Ba2Cr3O4Cl2 (space group I4/mmm)
functional: r2SCAN
unit-cell volume: 440.0 Å³
number of formula units Z: 2

ilmenite-type magnesium titanium trioxide
functional: PBEsol
unit-cell volume (hexagonal axes): 306.1 Å³
number of atoms in the cell: 30

Cd4SSeTe2 (space group Cm)
functional: Stillinger-Weber (force field)
unit-cell volume: 478.9 Å³
number of formula units Z: 2

CoNi9Rh2 (space group P4/mmm)
functional: r2SCAN
unit-cell volume (12 atoms): 134.9 Å³

Hg2Mo2TeO9 (space group P2_1/c)
functional: r2SCAN
unit-cell volume (Z = 4): 845.6 Å³

BaZnGeSb2 (space group P-6m2)
functional: r2SCAN
unit-cell volume: 340.5 Å³
number of formula units Z: 2
volume per atom: 34.05 Å³

Fe2PtNi (space group Pmmm)
functional: PBEsol
unit-cell volume (4 atoms): 48.60 Å³

NaLiBa2F6 (space group P-3m1)
functional: r2SCAN
unit-cell volume: 136.7 Å³
number of formula units Z: 1

PbSe2 (lead diselenide) (space group I4/mcm)
functional: HSE06
unit-cell volume (Z = 4): 325.3 Å³

BaSr2Nb3O9 (space group P4/mmm)
functional: MACE-MPA-0 (machine-learned potential)
unit-cell volume (Z = 1): 207.1 Å³

PbTe (lead monotelluride) (space group Fm-3m)
functional: PET-MAD-S 1.6 (machine-learned potential)
unit-cell volume (Z = 4): 281.2 Å³
volume per atom: 35.16 Å³

PbHgS2 (space group R3m)
functional: r2SCAN+D3(BJ)
unit-cell volume (hexagonal axes, 12 atoms): 280.8 Å³
volume per atom: 23.40 Å³

WCo3Si4 (space group R3)
functional: SevenNet-l3i5 (machine-learned potential)
unit-cell volume (hexagonal axes): 290.0 Å³
number of formula units Z: 3

KRhSe2 (space group R-3m)
functional: HSE06
unit-cell volume (hexagonal axes): 272.9 Å³
number of atoms in the cell: 12
volume per atom: 22.74 Å³

CaFeCoSb2 (space group I-4m2)
functional: PET-OMat-S (machine-learned potential)
remark: not the ground state
unit-cell volume: 202.6 Å³
number of formula units Z: 2

Mg2SiO4 (space group P-3m1)
functional: r2SCAN
unit-cell volume (Z = 2): 145.9 Å³